Calculated properties

monoclinic HfO2 (P21/c), Ca on Hf's site next to Nb on Hf's site / r²SCAN / binding energy (positive if they attract) (Ca_Hf(-2) + Nb_Hf(+1) → Ca_Hf–Nb_Hf(-1)): 0.63 eV / binding energy (positive if they attract) (Ca_Hf(-2) + Nb_Hf(0) → Ca_Hf–Nb_Hf(-2)): 0.15 eV / binding energy (positive if they attract) (Ca_Hf(-2) + Nb_Hf(-1) → Ca_Hf–Nb_Hf(-3)): -0.35 eV
monoclinic ZrO2 (P21/c), Cl on O's site next to Ga on Zr's site / r²SCAN / binding energy (positive if they attract) (Cl_O(+1) + Ga_Zr(-1) → Cl_O–Ga_Zr(0)): 1.47 eV / binding energy (positive if they attract) (Cl_O(-1) + Ga_Zr(-1) → Cl_O–Ga_Zr(-2)): 1.33 eV